Computed values

triclinic YSc3B4O12 in P-1, for T = 300 K by DFT (r2SCAN) -> cubic forces at classical thermal displacements percent of harmonic 13, four phonon percent of heat carrying phonons scattering 5, tunnelling percent of conductivity 7
trigonal PtSrSbO6 in P312, for T = 300 K by DFT (r2SCAN) -> cubic forces at classical thermal displacements percent of harmonic 15, four phonon percent of heat carrying phonons scattering 4, tunnelling percent of conductivity 3